Simulation summary

Compound	Symmetry	Case	Functional	Remark	Result
CaWO4	C2/c	Ta substituting for Ca, 1 in 4	GGA-PBEsol	doubtful: it relaxed to a cell whose proportions differ from the given one's by over 8%	net spin moment of the cell 0.914 μB; largest spin moment on one atom 0.421 μB
GaIn4As3Bi2	R3m	-	GGA-PBEsol	-	lowest optical phonon at the zone centre (negative if imaginary) 19.79 cm⁻¹